Computed values

1. SiSe2 (I-42d), P on Si's site: r2SCAN+rVV10 with HSE06 band edges (remark: further charges may be stable) ZPL energy for hole capture by the 0 charge state 1.71 eV, structural relaxation energy after a defect of charge 0 captures a hole 0.74 eV, ⟨ħω⟩ (h⁺ capture, initial q = 0) 22 meV, S (Huang–Rhys, lower bound) for h⁺ capture at q = 0 33.4, classical barrier height Eb for nonradiative h⁺ capture at q = 0 0.32 eV, free-to-bound emission peak (radiative hole capture, initial q = 0) 0.97 eV
2. ZrCuAl2 (P4/mmm): optB88-vdW lowest ω_opt(Γ) (< 0 if imaginary) 112.5 cm^-1
3. As4Te3 (R-3m): r2SCAN+rVV10 Bader volume averaged over As sites 21.8 Å^3, Bader volume averaged over Te sites 31.7 Å^3
4. spinel MnSc2S4: DFT-r2SCAN pressure shift rate of the highest-frequency vibrational mode 7.3 cm-1/GPa, mode Grüneisen parameter γ(ω_max) 1.54, lowest mode Grüneisen parameter γi, excluding modes below 50 cm-1 -1.0, B0 76 GPa
5. ordered MgS0.2Se0.8 (Immm), at 4 GPa: DFT-PBEsol lowest ω_opt(Γ) (< 0 if imaginary) 90.07 cm^-1, direction-averaged lattice contribution to the thermal conductivity at 300 K 10.09 W/m-K, lattice thermal conductivity (κxx + κyy + κzz)/3 at 300 K with one isotope per element 10.36 W/m-K
6. Ca3Pt6SiB2 (R-3m): DFT-r2SCAN real permittivity ε′ at 633 nm -6.6, Im(ε) at 633 nm 14
7. Pd14ZnAs (Amm2), Cu substituting for Pd (site 1 of 7), 1 in 28: r2SCAN+SOC average DOS within approximately ±0.4 eV of the Fermi level 0.999 states/eV per atom
8. NaAg3O2 (Ibam): DFT-r2SCAN hull distance 0.0 meV atom⁻¹, E_coh 3.13 eV per atom, density 6.61 g/cm3
9. CaCuRhF6 (P42nm): DFT-r2SCAN me* in the ab plane 2.7 mₑ, conduction-band effective mass along c 13 mₑ
10. V5MoCr6 (Cmmm): DFT-r2SCAN on-site magnetic moment m_Mo -0.65 Bohr magnetons
11. Gd6IrCl10 (P-1): r2SCAN+rVV10 Bader volume averaged over Gd sites 18.1 Å^3, Bader volume averaged over Ir sites 34.7 Å^3, Bader volume averaged over Cl sites 32.7 Å^3
12. SrMo2O4(AsO4)2 (P21/c): DFT-r2SCAN elastic tensor component C11 195 GPa, elastic tensor component C12 34.7 GPa, elastic tensor component C13 41.1 GPa, elastic tensor component C22 76.5 GPa, elastic tensor component C23 33.8 GPa, elastic tensor component C33 95.9 GPa